First-principles data

r2SCAN+rVV10 gives monoclinic C$_{14}$H$_{14}$Cl$_2$Sn (space group C2/c) a formation energy of -0.12 eV/atom.
r2SCAN gives tetragonal FeLiS$_2$ (space group I4$_1$/amd) (remark: doubtful: it includes the strain energy of another functional's geometry) a formation energy of -0.73 eV/atom.
r2SCAN gives orthorhombic NiNb$_3$N (space group Cmcm) a formation energy of -0.67 eV/atom.
WC gives Li2AuI (space group Fm-3m) (remark: doubtful: it includes the strain energy of another functional's geometry) a formation energy of -0.59 eV/atom.
WC gives tetragonal Ga$_2$Te$_3$ (space group I4$_1$md) a formation energy of -0.23 eV/atom. In the lab, Ga2Te3 (F-43m) shows a formation enthalpy of -199 kJ/mol (298 K, calorimetry).
SevenNet-0 (machine-learned potential) predicts that tetragonal TaScO$_4$ (space group I4$_1$md) has a formation energy of -3.22 eV/atom.
r2SCAN predicts that orthorhombic Pd$_4$Hf$_3$Si$_4$ (space group Immm) has a formation energy of -0.85 eV/atom.
MS0 gives orthorhombic NaK$_2$H$_2$F (space group Cmcm) a formation energy of -1.10 eV/atom.
PBEsol predicts that orthorhombic W$_9$O$_{22}$N$_2$ (space group Cmmm) has a formation energy of -2.02 eV/atom.
r2SCAN gives rhombohedral In$_2$Nb$_2$Ti (space group R$\bar{3}$m) a formation energy of -0.09 eV/atom.
r2SCAN+U gives YVO3 (space group Pnma) a formation energy of -3.29 eV/atom.
r2SCAN gives CaAu3Si (space group P4/nmm) a formation energy of -0.55 eV/atom.